- Ti4PbSiN2 (P-6m2): DFT-PBEsol B0 161 GPa
- Al8C3N4 (#166): r2SCAN + SOC (remark: The undoped crystal's own electrons and holes change the coefficient by 10 μV/K or more up to 10²¹ per cm³ at 300 K, up to 10²¹ at 600 K and up to 10²¹ at 900 K, and the second set's often at heavier doping and lower temperature too. Those values, of which some even have their sign reversed, hang on the overlap, and on giving electrons and holes the same relaxation time. r2SCAN can close a real gap. HSE06 gives these bands no gap) σa/τ (undoped, 300 K) 120 ×10¹⁸ per Ω m s, σa/τ (undoped, 600 K) 110 ×10¹⁸ per Ω m s, σa/τ (undoped, 900 K) 120 ×10¹⁸ per Ω m s
- LiGdSi (P-62m): DFT-r2SCAN volume per atom 20.7 Å³/atom
- NiBaO2 (#63), at 600 K: r2SCAN+U a-axis phonon thermal conductivity κph 1.4 W/mK, phonon thermal conductivity along b 1.4 W/mK, κph ∥ c 6.1 W/mK
- W–CdSe (10-10) interface: r2SCAN with HSE06 band edges (remark: this method failed a lab check: a barrier's change between two contacts on one III–V crystal; this method failed a lab check: a barrier's change between two nitrides or other such compounds on Si or Ge) Schottky barrier Φn -0.353 eV, Schottky barrier Φp 1.77 eV
- TcPbO4F (#12): DFT-HSE06 calculated energy band gap 3.31 eV
- WTiP2 (#164): DFT-r2SCAN bare plasma frequency ωpl 3.44 eV, r.m.s. Fermi speed 3.99 ×10⁵ m/s, ρ0λ product 17.5 ×10⁻¹⁶ Ω m², smallest principal plasma frequency 3.02 eV, plasma frequency along the direction where it is highest 3.63 eV, product of bulk resistivity and mean free path (ρ0λ) along the optimal axis 15.8 ×10⁻¹⁶ Ω m²
- Sn2Pd4LaSr (#187): DFT-r2SCAN D(EF) 0.54 per eV per atom
- beta-trisilicon tetranitride, carbon replacing nitrogen paired with oxygen replacing nitrogen: DFT-HSE06 (1+/2+) charge transition level above the VBM 0.66 eV, (1+/2+) charge transition level below the CBM 5.11 eV, (0/1+) charge transition level above the VBM 1.21 eV, (0/1+) charge transition level below the CBM 4.56 eV
- Im-3m Li(100) on Fm-3m ScS(100), fit 2: r2SCAN+rVV10 work of separation 0.809 J m⁻², shortest interatomic distance across the interface 2.27 angstrom, work function difference (Li minus ScS) 0.241 eV
- Si0.76Ga0.24O1.88 glass: r2SCAN+rVV10 (remark: a learned potential made the glass) specific heat capacity in the harmonic approximation at 500 K 0.845 J/(g K), specific heat capacity in the harmonic approximation at 600 K 0.897 J/(g K)
- MgSrBaAsP (#36), electrons in the conduction band: HSE06 + SOC Seebeck coefficient at 600 K and a carrier concentration of 1e+18 cm⁻³ -489 uV/K, Seebeck coefficient at 600 K and a carrier concentration of 1e+19 cm⁻³ -294 uV/K, Seebeck coefficient at 600 K and a carrier concentration of 1e+20 cm⁻³ -123 uV/K, Seebeck coefficient at 600 K and a carrier concentration of 1e+21 cm⁻³ -55 uV/K
- Co4Nb2Ta2Si3Ge (#121): HLE17 me* 0.21 mₑ
- Ir3MgLa2Si4 (#115): DFT-r2SCAN worst-axis resistivity scaling figure of merit ρ0 × λ 43.9 ×10⁻¹⁶ Ω m²
- Al2GaInSb4 (#160): SevenNet-l3i5 (machine-learned potential) volume per atom 31.7 Å³/atom
- hafnium trisulphide (#63), p-type transport: r2SCAN + SOC (remark: The undoped crystal's own electrons and holes change the coefficient by 10 μV/K or more up to 10¹⁸ per cm³ at 900 K, and the second set's often at heavier doping and lower temperature too. Those values hang on the gap, and on giving electrons and holes the same relaxation time. r2SCAN usually makes a gap too narrow. HSE06 gives these bands a gap of 1.79 eV) maximum power factor per unit relaxation time (PF/τ) for Seebeck magnitudes ≥ 100 μV/K at 300 K 5.6 ×10¹⁰ W/(m K² s)
- PdYAs (#62): HSE06 + SOC intrinsic a-axis thermopower at 300 K -10 uV/K, intrinsic a-axis thermopower at 600 K -48 uV/K, intrinsic a-axis thermopower at 900 K -57 uV/K, Seebeck coefficient Sb of the undoped material at 300 K 19 uV/K, Seebeck coefficient Sb of the undoped material at 600 K 16 uV/K, Seebeck coefficient Sb of the undoped material at 900 K 12 uV/K
- Sr2Ga2O5 (Pbca), at 300 K: DFT-r2SCAN frequency below which phonons contribute 50% of κL in 100 nm grains 48 cm⁻¹, frequency below which phonons contribute 90% of κL in 100 nm grains 169 cm⁻¹
- Pu2LaRb3S6 (#12): r2SCAN+rVV10 shifted to the HSE06 gap RI (long-wavelength limit) 2.11, clamped-ion dielectric permittivity ε(∞) 4.44, 589 nm refractive index 2.21, long-wavelength refractive-index anisotropy 0.173, birefringence at 589 nm 0.241, energy at which direct absorption first reaches 1 per micrometre 2.69 eV
- Au2Nb(001) slab (#139), 12.1 Å film: rVV10+SOC surface energy γ 1.33 J m⁻²
- zirconium(IV) molybdate (#163): r2SCAN and r2SCAN+rVV10 (remark: has imaginary modes) clamped-ion dielectric permittivity ε(∞) 3.91, ionic dielectric constant 8.63, n 1.98, refractive index anisotropy (Δn) 0.139, normal-incidence reflectance below the band gap 0.108, αe 19.8 Å³ per formula unit
- AuPt6Mo (#123): DFT-r2SCAN calculated band gap with SOC 0.00 eV
- AlGa6N6Sb (#160): DFT-PBEsol density of electronic states g(E) within roughly 0.4 eV on either side of the Fermi level 0.096 states/eV per atom
- CuInZrSe3 (Cmcm): DFT-r2SCAN effective mass of electrons along the crystallographic a axis 0.27 mₑ, electron effective mass along c 1.3 mₑ, effective mass of electrons along the crystallographic b axis 3.9 mₑ
- Zn2Mg3La(311) slab (#12), top layer Zn, then Zn and La2Mg6: DFT-r2SCAN electron work function 3.57 eV
- MnLa2BaSe5 (#140): r2SCAN+rVV10 maximum phonon wavenumber 296 cm⁻¹, highest zone-centre LO frequency 296 cm⁻¹, mean phonon frequency 120 cm⁻¹, first-moment Debye temperature 230 K, widest gap in the phonon density of states 40 cm⁻¹, vibrational energy at 0 K 22.3 meV per atom
- V2Pd8As (Immm): DFT-r2SCAN largest sphere-integrated spin magnetisation 1.81 Bohr magnetons
- TaW8Mo3 (C2/m): DFT-r2SCAN N(EF) including spin-orbit coupling 0.34 per eV per atom
- BaCaZnSb2 (Cmc21), holes: HSE06 + SOC Seebeck coefficient at 300 K and a carrier concentration of 1e+18 cm⁻³ 358 uV/K, Seebeck coefficient at 300 K and a carrier concentration of 1e+19 cm⁻³ 173 uV/K, Seebeck coefficient at 300 K and a carrier concentration of 1e+20 cm⁻³ 70 uV/K
- Pd4TiZr2As4 (#6), electrons in the conduction band: HSE06 + SOC largest ratio of power factor to scattering time at 300 K 0.78 ×10¹⁰ W/(m K² s), largest ratio of power factor to scattering time at 600 K 2.0 ×10¹⁰ W/(m K² s), largest ratio of power factor to scattering time at 900 K 2.3 ×10¹⁰ W/(m K² s)
- PuMgO4 (#14): r2SCAN shifted to the HSE06 gap calculated absorption onset relative to the band gap 0.13 eV, energy at which direct absorption first reaches 10 per micrometre 2.63 eV, direct-transition absorption coefficient α(589 nm) 0.00 per μm, ideal PCE at 0.5 μm absorber thickness (direct transitions only) 15.3 %
- magnetoplumbite-type Cr9Ga3SrO19: DFT-HSE06 largest unsigned sphere-projected magnetic moment among chromium sites 2.45 Bohr magnetons